non-crystalline Ta₂O₅, electrons trapped by the film itself; HSE (remark: this method missed its lab check; a learned potential made the glass); standard deviation of the vertical -1 → 0 trap level above the valence band edge, taken over sites: 0.34 eV; standard deviation of the vertical -2 → -1 trap level above the valence band edge, taken over sites: 0.47 eV
amorphous Al2O3, Tl on Al's site; HSE (remark: this method missed its lab check; a learned potential made the glass; only 2 of 6 sites gave a value); standard deviation of the vertical +1 → 0 trap level above the valence band edge, taken over sites: 0.03 eV
amorphous Si3N4, interstitial B; HSE (remark: this method missed its lab check in oxides; a learned potential made the glass; only 2 of 6 sites gave a value); standard deviation of the vertical +3 → +2 trap level above the valence band edge, taken over sites: 0.09 eV